First-principles data

Bi3SbTe6 (space group R3m, no. 160) was studied in LDA, where its unit cell volume (hexagonal axes, Z = 3) equals 980.7 Å³.

Within LDA, BaNiZn (space group P-6m2, no. 187) is found to have a volume of the unit cell of 67.84 Å³ and a number of atoms in the cell of 3.

α-rubidium azide was studied in PBEsol, where its cell volume V equals 292.8 Å³ and its number of atoms in the cell equals 16.

Sr4ZnSn8 (space group Pmm2, no. 25) was studied in r2SCAN, where its cell volume equals 406.4 Å³ and its number of atoms in the cell equals 13.

SrCaPb (space group Pnma, no. 62) was studied in LDA, where its cell volume equals 398.2 Å³ and its number of formula units Z equals 4.

Within SevenNet-l3i5 (machine-learned potential), TiCrFe2S4 (space group P2/m, no. 10) (remark: doubtful: it relaxed to a cell whose proportions differ from the given one's by over 8%) is found to have a unit cell volume (8 atoms) of 104.5 Å³.

Within MACE-MPA-0 (machine-learned potential), SrAuSb (space group F-43m, no. 216) is found to have a unit cell volume of 351.5 Å³, a number of formula units Z of 4 and a volume per atom of 29.29 Å³.

Ba7RhAu4 (space group Cm, no. 8) was studied in r2SCAN, where its cell volume equals 934.8 Å³, its number of atoms in the cell equals 24 and its volume per atom equals 38.95 Å³.

half-Heusler hafnium nickel tin was studied in r2SCAN, where its unit cell volume equals 223.7 Å³ and its number of atoms in the cell equals 12.

Within r²SCAN+rVV10, RbLuMnTe3 (space group Cmcm) is found to have a volume of the conventional unit cell of 799.7 Å³ and a number of atoms in the cell of 24.

Within SevenNet-l3i5 (machine-learned potential), Sr2Au2TiSe5 (space group C2/m, no. 12) is found to have a unit-cell volume (Z = 2) of 494.1 Å³.

Au3Cu5Sb8 (space group P-3m1, no. 164) was studied in r2SCAN, where its unit cell volume (16 atoms) equals 334.3 Å³.